Calculated properties

Crystal & Space group & observed & Theory & Remark & Result \\
\hline
LiCa2NpSe4 & P2/m & - & r2SCAN+rVV10 & - & hull distance 25 meV atom⁻¹; E$_{coh}$ 4.71 eV/atom; volumetric mass density 5.27 g/cc; formation energy with SOC -1.966 eV/atom \\
AlGaPb$_{2}$S$_{5}$ & Cmc2$_{1}$, no. 36 & - & r2SCAN meta-GGA & - & hull distance 50 meV atom⁻¹; E$_{coh}$ 3.84 eV/atom; volumetric mass density 5.51 g/cc; formation energy with SOC -0.805 eV/atom \\
AlH$_{6}$Rb$_{3}$ & Fm$\bar{3}$m, no. 225 & - & r2SCAN meta-GGA & - & hull distance 10 meV atom⁻¹; E$_{coh}$ 2.27 eV/atom; volumetric mass density 2.82 g/cc \\
AsCaCsS$_{4}$ & P2$_{1}$/m, no. 11 & - & r2SCAN+rVV10 & - & hull distance 0.0 meV atom⁻¹; E$_{coh}$ 3.82 eV/atom; volumetric mass density 3.20 g/cc \\
CsGdMgTe3 & Cmcm & - & r2SCAN+rVV10 & - & hull distance 0.0 meV atom⁻¹; E$_{coh}$ 3.85 eV/atom; volumetric mass density 5.14 g/cc; formation energy with SOC -1.447 eV/atom \\
sodium tetrafluoroaluminate (NaAlF$_{4}$) & P2$_{1}$/c, no. 14 & - & r2SCAN meta-GGA & - & hull distance 11 meV atom⁻¹; E$_{coh}$ 4.97 eV/atom; volumetric mass density 3.06 g/cc \\
Ba2CuFe2F14 & P-1 & - & r2SCAN+U & - & hull distance 54 meV atom⁻¹; volumetric mass density 4.38 g/cc \\
cubic YOF & F-43m & YOF (phase not stated): density = 5.18 g/cm³ & r2SCAN meta-GGA & - & hull distance 47 meV atom⁻¹; E$_{coh}$ 6.78 eV/atom; volumetric mass density 5.28 g/cc \\
AgF$_{12}$P$_{2}$ & P$\bar{1}$, no. 2 & - & r2SCAN+rVV10 & - & hull distance 18 meV atom⁻¹; E$_{coh}$ 3.91 eV/atom; volumetric mass density 3.73 g/cc \\
CdK$_{2}$PuS$_{4}$ & P2/m, no. 10 & - & r2SCAN+rVV10 & - & hull distance 22 meV atom⁻¹; E$_{coh}$ 3.87 eV/atom; volumetric mass density 4.67 g/cc; formation energy with SOC -1.483 eV/atom \\
S$_{4}$SeTe$_{2}$Y$_{4}$ & C2/m, no. 12 & - & r2SCAN+rVV10 & - & hull distance 11 meV atom⁻¹; E$_{coh}$ 5.45 eV/atom; volumetric mass density 4.66 g/cc; formation energy with SOC -2.053 eV/atom \\
BiSb$_{3}$Se$_{6}$ & P2$_{1}$/m, no. 11 & - & r2SCAN+rVV10 & - & hull distance 23 meV atom⁻¹; E$_{coh}$ 3.02 eV/atom; volumetric mass density 6.13 g/cc; formation energy with SOC -0.271 eV/atom \\
C5H6OS2 & Pna21 & - & r2SCAN+rVV10 & - & hull distance 172 meV atom⁻¹; E$_{coh}$ 4.55 eV/atom; volumetric mass density 1.62 g/cc \\
BaLiTe$_{3}$Tm & Cmcm, no. 63 & - & r2SCAN+rVV10 & 4f levels left out & hull distance 0.0 meV atom⁻¹; volumetric mass density 6.15 g/cc; formation energy with SOC -1.710 eV/atom \\
Sr5Co2N4 & P4/ncc & - & r2SCAN meta-GGA & - & hull distance 0.0 meV atom⁻¹; E$_{coh}$ 4.10 eV/atom; volumetric mass density 4.39 g/cc \\
Cl$_{12}$HfSe$_{2}$ & Fdd2, no. 43 & - & r2SCAN+rVV10 & - & hull distance 0.0 meV atom⁻¹; E$_{coh}$ 2.94 eV/atom; volumetric mass density 3.22 g/cc; formation energy with SOC -1.084 eV/atom \\